Computed values

TiFe$_4$Au (F-43m, cubic) by r2SCAN meta-GGA → magnetic moment 8.83 μB/formula unit
Hf$_2$Pt$_2$Co$_2$ZnGa (P-4m2, tetragonal) by optB88-vdW (remark: another spin order may be lower) → net moment 2.08 μB/formula unit
γ-MgAgSb by r2SCAN meta-GGA → magnetic moment 0.00 μB per formula unit
Rh$_2$TaSbO$_8$ (Imm2, orthorhombic) by r2SCAN meta-GGA → magnetic moment 0.00 μB/formula unit
BaSr2Be4Si4B4O21 (Pmn21) by r2SCAN meta-GGA → magnetic moment per formula unit 0.00 μB
CaCu (P6$_3$/mmc, hexagonal) by r²SCAN+rVV10 → total spin moment per formula unit 0.00 μB
FeNb$_3$Se$_8$S$_2$ (Pm, monoclinic) by r²SCAN+rVV10 → magnetic moment 0.00 μB per formula unit
Al$_2$Hf$_5$S$_{12}$ (P-3m1, trigonal) by r²SCAN+rVV10 → magnetic moment 0.00 μB/formula unit
Zn$_2$CoTa$_2$O$_8$ (C2/c, monoclinic) by r2SCAN meta-GGA → net magnetic moment per f.u. 0.00 μB
CsSmW2O8 (C2/c) by r²SCAN+rVV10 (remark: 4f moments left out) → total magnetic moment 0.00 μB/formula unit
CoAu$_2$CuIn$_2$ (P3m1, trigonal) by vdW-DF2 (remark: another spin order may be lower) → total magnetic moment 0.61 μB per formula unit
Mg$_3$Te$_2$Se (Cc, monoclinic) by r²SCAN+rVV10 → net magnetic moment 0.00 μB/formula unit